- AgBi5Te8 (space group F-43m, No. 216): r2SCAN+rVV10 distance to the next valence band 0.11 eV
- Pb2(C2O4)Br2 (space group C2/m, No. 12): r2SCAN+rVV10 distance to the next valence band 0.09 eV
- ordered Cs2Se0.5S0.5 (space group P4/mmm, No. 123): r2SCAN+rVV10 distance to the next valence band 0.00 eV
- Sc2Zr8O19 (space group P-4m2, No. 115): DFT-r2SCAN distance to the next valence band 0.46 eV
- LiScTiO4 (space group Imma, No. 74): DFT-r2SCAN distance to the next valence band 0.04 eV
- C11H8Br2 (space group P-1, No. 2): r2SCAN+rVV10 distance to the next valence band 0.19 eV
- CsBi3Se5 (space group Pnma, No. 62): r2SCAN+rVV10 distance to the next valence band 0.00 eV
- Na3Tl3CdCl8 (space group R-3m, No. 166): r2SCAN+rVV10 distance to the next valence band 0.27 eV
- Na3Tm2SbTe6 (space group C2/m, No. 12): r2SCAN+rVV10 distance to the next valence band 0.18 eV
- RbKZnF4 (space group I4mm, No. 107): DFT-r2SCAN distance to the next valence band 0.13 eV
- RaSnTeO6 (space group P312): DFT-r2SCAN distance to the next valence band 0.00 eV
- C28H34N4 (space group P-1, No. 2): r2SCAN+rVV10 distance to the next valence band 0.14 eV
- CaGa2As2 (space group P6_3/mmc, No. 194): DFT-r2SCAN distance to the next valence band 1.16 eV
- Rb2GaF5 (space group P4/mmm, No. 123): DFT-r2SCAN distance to the next valence band 0.21 eV
- RbSrSbCl6 (space group P312, No. 149): r2SCAN+rVV10 distance to the next valence band 1.22 eV
- LiScS2 (space group R-3m, No. 166): DFT-r2SCAN distance to the next valence band 0.00 eV